Simulation summary

According to r2SCAN+DMFT at 600 K with a fixed double counting, GaCo7Lu4 [R-3m, No. 166] (double counting: fixed, kelvin: 600) has a magnetic ions' share of the states at the poorer edge of the gap by DMFT, taken as 0 if there is no gap or a wide band sets it of 0.00 %.

At the r2SCAN meta-GGA level, LiTaIr2 [Fm-3m] shows a states at the Fermi level of 0.054 per eV per atom.

At the r2SCAN meta-GGA level, CuIrHf2 [Fm-3m, No. 225] shows a states at the Fermi level per eV per atom of its element (Hf 5d) of 0.82, a states at the Fermi level per eV per atom of its element (Ir 5d) of 0.35 and a states at the Fermi level per eV per atom of its element (Cu 3d) of 0.16.

At the r2SCAN+rVV10 shifted to the HSE06 gap level, Pu2Na3Cl8 [C2/m, No. 12] shows a theoretical onset above band gap of 0.02 eV, an onset of direct absorption at 10 per μm of 0.54 eV and a direct absorption at 589 nm of 1.3 per μm.

At the r2SCAN+rVV10 level, C16H16N2 [Cc] shows a mean Bader basin volume (C) of 10.6 Å³, a mean Bader basin volume (H) of 6.6 Å³ and a mean Bader basin volume (N) of 12.5 Å³.

At the r2SCAN+rVV10 level, Ti3TaSe8 [R-3m] shows an energy of formation of -1.21 eV/atom.

At the r2SCAN meta-GGA level, SnCdCu2Se2S2 [Fmm2, No. 42] shows a shear modulus of 23.5 GPa, a Young's modulus of 63.1 GPa, a Poisson ratio of 0.34, a density of 5.28 g/cm³, a hydrostatic bulk modulus of 65.6 GPa and a universal anisotropy index of 0.96.

According to r2SCAN meta-GGA, Ti2Mn2Sn [Cmmm] has a net moment of 0.82 μB/atom.

According to r2SCAN+rVV10, amorphous aluminum titanium boron silicon oxide (Ti/(Al+Ti+B+Si) = 0.24, B/(Al+Ti+B+Si) = 0.23, Si/(Al+Ti+B+Si) = 0.22) (remark: a learned potential made the glass) has a harmonic heat capacity (500 K) of 0.970 J/(g K) and a harmonic heat capacity (600 K) of 1.03 J/(g K).

According to r2SCAN with HSE06 band edges, O-site F in TiPbO3 [C2/c, No. 15] (8f site at (0.14, 0.22, 0.85), most favorable growth conditions for the defect) (remark: further charges may be stable) has a formation energy with Fermi level in mid gap of -0.21 eV.

At the r2SCAN+rVV10 level, P6/mmm ThNi2(0001) on F-43m BAs(111)B shows a shortest distance across of 1.99 Å and an interface dipole of -0.23 eV.

According to DFT (PBEsol), Te-site Br (site 1 of 2) in Cu2YLaO2Te2 [P4mm, No. 99] (1/8 substitution) has a theoretical widest gap near the Fermi level of 0.761 eV and a theoretical gap between filled and empty levels of 0.000 eV.

At the r2SCAN meta-GGA level, U2CrSe6 [P2_1/c, No. 14] shows a volume of 23.6 Å³/atom.

According to r2SCAN+U, GaCo4LiO8 [F-43m, No. 216] (temperature: 300) has a lattice thermal conductivity along c at 300 K by the Boltzmann equation in r2SCAN+U of 79.58 W/(m K).

At the r2SCAN+D3(BJ) level, fcc Ar (remark: doubtful) shows a hole mass (harmonic mean over directions) of 2.754 m_e.

At the r2SCAN meta-GGA level, the neutral Cs vacancy in Cs2SeF2Cl4 [I4/mmm, No. 139] (relative to the pure elements, supercell of 36 atoms) shows a defect formation energy of 5.51 eV.

According to r2SCAN+U, CrV2O4 [I41/a] has an energy above hull of 94 meV/atom and a density of 4.85 g/cm³.

At the r2SCAN meta-GGA level, MgCoNi3O8 [R-3m] (remark: without LO-TO splitting) shows a top optical phonon of 647 cm-1.

According to r2SCAN meta-GGA, Sc8SbTe3 [Pm] has an elastic constant (C11) of 135 GPa, an elastic constant (C12) of 47.1 GPa, an elastic constant (C13) of 46.0 GPa, an elastic constant (C22) of 111 GPa, an elastic constant (C23) of 54.0 GPa and an elastic constant (C33) of 117 GPa.

According to DFT (PBEsol), Au4NbCd3 [P4/mmm, No. 123] (remark: without LO-TO splitting) has a top optical phonon of 195 cm-1.

At the r2SCAN+rVV10 level, MnCs2Te2 [Ibam, No. 72] shows a field gradient Vzz (Cs) of -3.14 ×10²¹ V/m², a field gradient's asymmetry (Cs) of 0.34, a quadrupole coupling size (Cs) of 0.261 MHz, a highest NQR line (Cs) of 0.055 MHz, a field gradient Vzz (Mn) of -1.13 ×10²¹ V/m² and a field gradient's asymmetry (Mn) of 0.68.

At the AM05 level, GaCe3N [Pm-3m, No. 221] shows a bulk modulus of 82 GPa.

At the r2SCAN meta-GGA level, CrB-type PtZr shows a states at the Fermi level per eV per atom of its element (Zr 4d) of 0.47 and a states at the Fermi level per eV per atom of its element (Pt 5d) of 0.094.

At the r2SCAN+U level, Sr2Co(OH)6 [P21/c] shows a Neel temperature of 1.4 K, a mean field temperature of 2.7 K and a Curie Weiss temperature of -5.3 K.

At the r2SCAN meta-GGA level, the (1 0 -2) surface of GdSO5H [P2_1/c, No. 14] (terminated by O over O and H, from the bulk band edges) shows a surface electron affinity of 3.17 eV.

At the r2SCAN meta-GGA level, cubic Zn-Cl boracite (Zn3B7O13Cl) shows a mean electron mass of 0.60 m_e.

According to r2SCAN meta-GGA, Sn3CoCa [I4mm, No. 107] has a reflectance (450 nm) of 51 %, a reflectance (550 nm) of 53 %, a reflectance (633 nm) of 60 % and a reflectance (650 nm) of 60 %.

According to r2SCAN meta-GGA, Y8ZnIn3 [P63mc] has a nearest neighbours (Y–Zn) of 2.91 Å, a nearest neighbours (Y–In) of 3.11 Å and a nearest neighbours (Y–Y) of 3.41 Å.

According to AFQMC on cohesion (against r2SCAN), BeBa2N2 [I4/mmm, No. 139] has a correction by AFQMC to the cohesive energy of -0.13 eV per atom.

At the r2SCAN+rVV10 level, C12H10CoN4O6V2 [P-1] shows a bulk over shear modulus of 1.98, a longitudinal sound speed of 4.50 km/s, a transverse sound speed of 2.47 km/s, a mean sound speed of 2.75 km/s, a Debye temperature of 378 K and a minimum lattice thermal conductivity of 1.1 W/(m K).

According to HSE06 hybrid DFT, CuLu2O4 [I4/mmm, No. 139] has a sizes of the largest moments within atomic spheres (Cu) of 0.65 μB.

At the r2SCAN meta-GGA level, ZnLa7 [Fm-3m, No. 225] shows a colour CIELAB (L*) of 90, a colour CIELAB (a*) of -1, a colour CIELAB (b*) of -1 and a colour CIELAB (C*) of 1.